* trigonal Pt₂HgTe₃ (P3̄m1, no. 164): PW91 volume of the unit cell 309.3 Å³, number of formula units Z 2
* HfZr3 (Pm-3m): r2SCAN conventional cell volume 92.44 Å³, number of atoms in the cell 4
* monoclinic Na₂HfTeO₆ (P2₁/c, no. 14): HSE06 cell volume V 235.6 Å³, number of atoms in the cell 20, volume per atom 11.78 Å³
* orthorhombic Ta₂Ni₂Sn (Cmmm, no. 65): LDA conventional cell volume 148.6 Å³, number of formula units Z 2, volume per atom 14.86 Å³
* cubic BiTe (Fm3̄m, no. 225): N12-SX volume of the conventional unit cell (8 atoms) 264.5 Å³, volume per atom 33.06 Å³
* MgCd7O8 (P3m1): PBE unit-cell volume 264.1 Å³, number of formula units Z 1
* tetragonal CaAl₂Se₄ (I4̄2m, no. 121): PBEsol unit cell volume 392.1 Å³, number of formula units Z 2, volume per atom 28.01 Å³
* cubic PdIn (Pm3̄m, no. 221): GAM unit cell volume (2 atoms) 36.93 Å³
* tetragonal Mo₃Ag₂Si₅ (P4/nmm, no. 129): r2SCAN volume of the conventional unit cell (Z = 2) 289.2 Å³
* orthorhombic CaMg₂VO₄ (Cmmm, no. 65): HSE06 (remark: not the ground state) cell volume V (16 atoms) 170.5 Å³, volume per atom 10.66 Å³
* hexagonal ZrSe (P6₃/mmc, no. 194): PBEsol volume of the conventional unit cell 77.02 Å³, number of formula units Z 2
* tetragonal MnS (P4₂/mnm, no. 136): MACE-MPA-0 (machine-learned potential) cell volume 190.4 Å³, number of formula units Z 4
* wurtzite BeO: r2SCAN+D4 conventional cell volume 27.16 Å³, number of atoms in the cell 4, volume per atom 6.790 Å³
* tetragonal Sn₃Si₇ (I4̄m2, no. 119): HSE06 unit cell volume 478.9 Å³, number of atoms in the cell 20
* hexagonal LiMo₃Se₃ (P6₃/m, no. 176): r2SCAN+rVV10 cell volume 303.1 Å³, number of formula units Z 2, volume per atom 21.65 Å³
* AlInGa4P2As4 (C222): HSE06 unit cell volume 549.2 Å³, number of formula units Z 2, volume per atom 22.89 Å³